Simulation summary

r²SCAN predicts that Ru2RhGa3 (P4/mmm) has a mean Bader effective charge QB of Ru of -0.59 e, a mean Bader effective charge QB of Rh of -0.65 e and a mean Bader effective charge QB of Ga of 0.61 e.
r2SCAN+rVV10 predicts that LiCrP2Se6 (C2) has a mean Bader effective charge QB of Li of 0.89 e, a mean Bader effective charge QB of Cr of 1.24 e, a mean Bader effective charge QB of P of 0.40 e and a mean Bader effective charge QB of Se of -0.49 e.